Calculated properties

Within r²SCAN+rVV10, 121Sb Mössbauer spectroscopy of AuSbTe$_2$ [R-3m] is found to have a Sb isomer shift relative to InSb of -4.42 mm/s, a Sb quadrupole interaction eQV_zz of 0.75 mm/s, a principal component of the electric field gradient at the antimony site of -1.71 ×10²¹ V/m² and an asymmetry parameter of the electric field gradient at Sb of 0.00. Sc$_2$MgIr$_4$Al [P4/mmm] was studied in DFT (r2SCAN), where its density of states at the Fermi energy including spin-orbit interaction equals 0.29 per eV per atom and its binding energy per atom relative to free atoms (SOC included) equals 5.77 eV/atom. Mn$_2$FeGe$_3$ [Cmmm] was studied in DFT (r2SCAN), where its ε$_2$ at 3 eV excluding the intraband (Drude) term equals 13 and its ε$_2$ at 5 eV excluding the intraband (Drude) term equals 12. ZnGeAs2 [P-4m2] was studied in DFT (r2SCAN) (remark: may be too low, without LO-TO splitting), where its maximum phonon frequency equals 296 cm^-1.